Computed values

Within DFT-r2SCAN, Mg3Ag4In2 (P-3m1) is found to have a states at the Fermi level of 0.20 per eV per atom.
Within SevenNet-l3i5 (machine-learned potential), GaPbV4 (P4/mmm, No. 123) is found to have a formation energy of 0.02 eV per atom.
Within DFT-r2SCAN, AgCuTi4 (P4/mmm, No. 123) is found to have a colour CIELAB (L*) of 83, a colour CIELAB (a*) of -3, a colour CIELAB (b*) of 3 and a colour CIELAB (C*) of 4.
Ag2S5Sb2 (P-1, No. 2) was studied in DFT-r2SCAN, where its field gradient Vzz (Ag) equals -6.62 ×10²¹ V/m², its field gradient's asymmetry (Ag) equals 0.33, its field gradient Vzz (Sb) equals -18.2 ×10²¹ V/m², its field gradient's asymmetry (Sb) equals 0.20, its quadrupole coupling size (Sb) equals 238 MHz and its highest NQR line (Sb) equals 71.0 MHz.
Within DFT-r2SCAN, the (100) H4Rb2Zn surface (Pnma, No. 62) (Rb-terminated, with H beneath) is found to have a filled surface states above valence top of 0.15 eV and a tensile surface stress averaged over directions of 0.1 N/m.
F-43m BeTe(110) on P4mm BaTiO3(100), fit 4 was studied in r2SCAN+rVV10 with HSE06 band edges, where its valence offset (film less substrate) equals 3.11 eV and its conduction offset (film less substrate) equals 2.21 eV.
Within DFT-r2SCAN, AsCa4OSb (I4mm, No. 107) is found to have a highest phonon frequency of 450 cm-1, a highest longitudinal phonon frequency at gamma of 422 cm-1, a mean phonon frequency of 184 cm-1, a Debye temperature of the mean phonon frequency of 352 K, a widest phonon gap of 12 cm-1 and a zero point energy of 34.1 meV/atom.
Within DFT-HSE06, O8PaSr6 (Fm-3m, No. 225) is found to have a theoretical least direct gap of 1.15 eV.
Within DFT-HSE06, a tin atom occupying a gallium lattice site neighboring a gallium antisite on the arsenic site in zinc-blende AsGa (F-43m, No. 216) (remark: Ga_As–Sn_Ga(-1) can rearrange into a lower defect) is found to have a binding energy (positive if they attract) (Ga_As(-2) + Sn_Ga(+1) → Ga_As–Sn_Ga(-1)) of 1.11 eV.
KFeP2O7 (P21/c) was studied in r2SCAN+U shifted to the HSE06 gap, where its refractive index at 589 nm (at 12° from a) equals 1.67, its refractive index at 589 nm (along b) equals 1.71 and its refractive index at 589 nm (at 28° from c) equals 1.71.
Within AM05, GePb5Sn2 (Cmm2, No. 35) (+3% biaxial strain in the (001) plane, other dimensions held) is found to have a density of states within about 0.2 eV of the Fermi level of 0.260 states/eV per atom, an energy relative to the unstrained cell of 13.92 meV/atom and a mean in-plane stress, positive in tension of 1.857 GPa.
Within SCAN0, Al2SSeTe (Cc, No. 9) (on the lattice of Ga2TeSSe) is found to have a theoretical band gap of 4.23 eV.
Within HSE06 with spin–orbit coupling, holes in BaSb2B2O7 (R32) is found to have a Seebeck coefficient at 900 K (doping 1e+18 per cm³) of 668 μV/K, a Seebeck coefficient at 900 K (doping 1e+19 per cm³) of 470 μV/K, a Seebeck coefficient at 900 K (doping 1e+20 per cm³) of 275 μV/K and a Seebeck coefficient at 900 K (doping 1e+21 per cm³) of 103 μV/K.
Ge vacancy in CaMgGe (Pnma) (in the growth that favours it most) was studied in r2SCAN with HSE06 band edges (remark: further charges may be stable), where its formation energy with Fermi level at valence band top (charge +2) equals 1.34 eV and its formation energy with Fermi level at valence band top (charge +1) equals 1.27 eV.
Within DFT-r2SCAN, Al3AuHf4 (Pmm2, No. 25) is found to have an elastic constant (C11) of 180 GPa, an elastic constant (C12) of 103 GPa, an elastic constant (C13) of 86.1 GPa, an elastic constant (C22) of 218 GPa, an elastic constant (C23) of 93.6 GPa and an elastic constant (C33) of 221 GPa.
Co5FeSc6 (Immm, No. 71) was studied in DFT-r2SCAN, where its mean Bader charge (Sc) equals 1.41 e, its mean Bader charge (Fe) equals -1.23 e and its mean Bader charge (Co) equals -1.45 e.